Formula & Space group & Functional & Remark & Result \\
\hline
rubidium palladium iodide Rb2PdI4 & I4/mmm & DFT-r2SCAN & - & unit cell volume 650.6 Å³; number of atoms in the cell 14 \\
SiCO4 & P1 & MACE-MPA-0 (machine-learned potential) & - & cell volume V 149.9 Å³; number of formula units Z 2 \\
scandium tungsten nitride (ScWN$_3$) & No. 15 & DFT-r2SCAN & - & unit cell volume 558.4 Å³; number of atoms in the cell 40; volume per atom 13.96 Å³ \\
zinc cadmium indium sulfide (ZnCdIn$_4$S$_8$) & No. 216 & DFT-PBEsol & - & unit cell volume (56 atoms) 1230 Å³ \\
scandium gallium aluminum nitride (Sc$_4$Ga$_3$AlN$_8$) & No. 81 & PET-MAD-S 1.6 (machine-learned potential) & - & cell volume 203.6 Å³; number of formula units Z 1 \\
ZrV2W3Si3 & Amm2 & DFT-r2SCAN & - & unit cell volume (18 atoms) 269.3 Å³ \\
CaRh3 & C2/m & DFT-r2SCAN & - & cell volume 413.0 Å³; number of formula units Z 6 \\
methane (CH$_4$) & No. 217 & SevenNet-0+D3(BJ) (machine-learned potential) & - & unit cell volume 81.75 Å³; number of atoms in the cell 10 \\
LiAgSn$_2$F$_{10}$·2H$_2$O & No. 1 & DFT-r2SCAN & - & conventional cell volume (Z = 1) 229.2 Å³ \\
wurtzite boron nitride & - & DFT (LDA) & - & unit-cell volume 23.09 Å³; number of formula units Z 2; volume per atom 5.772 Å³ \\
In3P2As & Pmn21 & GFN1-xTB (tight binding) & - & volume of the conventional unit cell (Z = 2) 324.5 Å³ \\
sodium bismuth zinc oxide (Na$_3$BiZn$_2$O$_6$) & No. 12 & DFT-r2SCAN & - & unit cell volume (24 atoms) 277.7 Å³ \\
CdZn$_2$CuSc$_3$Si$_2$ & No. 38 & DFT-r2SCAN & - & cell volume 306.3 Å³; number of atoms in the cell 18 \\
monoclinic indium(II) selenide & No. 12 & PET-OMAD-S+D3(BJ) (machine-learned potential) & doubtful: it relaxed to a cell whose proportions differ from the given one's by over 8% & volume of the conventional unit cell (Z = 4) 190.1 Å³ \\
AuAgSn2In2 & P-6m2 & DFT-PBE & - & unit cell volume (Z = 1) 144.6 Å³ \\
Hg4STeSe2 & Cm & DFT-PBEsol & - & unit-cell volume 468.4 Å³; number of formula units Z 2; volume per atom 29.28 Å³ \\
barium mercury sulfide (BaHgS$_2$) & No. 36 & vdW-DF-cx & - & unit cell volume (Z = 4) 428.2 Å³; volume per atom 26.76 Å³ \\
Ta4Pd5Sn5 & I-4 & DFT-r2SCAN & - & conventional cell volume 593.3 Å³; number of formula units Z 2; volume per atom 21.19 Å³ \\
AlGa$_4$Y$_2$BN$_8$ & No. 38 & DFT-PBEsol & - & unit cell volume (32 atoms) 366.0 Å³ \\
gamma-copper monoiodide & No. 216 & PW91 & - & unit cell volume 224.5 Å³; number of atoms in the cell 8 \\
iridium palladium silicide (IrPdSi) & No. 216 & r2SCAN+rVV10 & - & unit-cell volume (12 atoms) 176.7 Å³ \\
Ta-W compound Ta$_4$W & No. 166 & PET-OMAD-S (machine-learned potential) & - & unit cell volume (hexagonal axes, Z = 3) 258.2 Å³ \\
Ta-Pt compound TaPt$_2$ & No. 62 & r2SCAN+D3(BJ) & - & volume of the unit cell 188.2 Å³; number of atoms in the cell 12 \\
Pd-In compound PdIn & No. 187 & LAK & - & cell volume V (2 atoms) 39.49 Å³; volume per atom 19.75 Å³ \\
Ru-Pt-Ag compound Ru$_2$Pt$_3$Ag & No. 123 & MACE-MPA-0 (machine-learned potential) & - & unit cell volume (Z = 1) 91.47 Å³ \\
vanadium tantalum niobium carbide (V$_2$TaNb$_2$C$_5$) & No. 12 & DFT-r2SCAN & - & conventional cell volume (20 atoms) 208.5 Å³; volume per atom 10.43 Å³ \\
La-Sc-Ni compound La$_2$Sc$_3$Ni$_5$ & No. 59 & DFT-r2SCAN & - & cell volume V (Z = 2) 377.0 Å³; volume per atom 18.85 Å³ \\
Mg-Au compound MgAu$_{10}$ & No. 12 & DFT-r2SCAN & - & cell volume 383.9 Å³; number of formula units Z 2 \\
Ta-Nb-W compound Ta$_2$NbW$_{13}$ & No. 38 & MACE-MPA-0 (machine-learned potential) & - & unit cell volume 524.7 Å³; number of formula units Z 2 \\
Ga$_2$In$_2$PAs$_3$ & No. 156 & DFT-PBEsol & - & cell volume V (8 atoms) 197.6 Å³ \\
LaTaO2S2 & R-3m & DFT-PBEsol & - & volume of the unit cell (hexagonal axes) 308.5 Å³; number of atoms in the cell 18 \\
calcium magnesium nitride (Ca$_3$MgN) & No. 221 & optB88-vdW & - & unit cell volume (Z = 1) 123.3 Å³ \\